First-principles data

Co2ScSnO6 in R3
functional: r2SCAN+U
remark: without LO-TO splitting
top optical phonon: 675 cm-1

HfPd4Ga3 in R-3m, rhombohedral
functional: DFT-PBEsol
remark: without LO-TO splitting
top optical phonon: 226 cm-1